| Crystal | Functional | Remark | Energy of formation (E_form) [eV/atom] |
|---|---|---|---|
| amorphous Ge39Ga13Se48 | r2SCAN+D3 | a learned potential made the glass | -0.220 |
| amorphous As40Sb20Te28Se12 | r2SCAN+D3 | a learned potential made the glass | 0.046 |
| amorphous germanium-tellurium (36 at.% Ge and 64 at.% Te) | r2SCAN+D3 | a learned potential made the glass | 0.048 |
| amorphous germanium-silicon-antimony-tellurium-sulfur (10 at.% Ge, 13 at.% Si, 10 at.% Sb, 34.8 at.% Te and 32.2 at.% S) | r2SCAN+D3 | a learned potential made the glass | -0.236 |
| amorphous Si18.4Y15.8Al3.4O56.2N6.2 | r²SCAN | a learned potential made the glass | -3.103 |
| amorphous As42Ga8Se39.5Te10.5 | r2SCAN+D3 | a learned potential made the glass | -0.084 |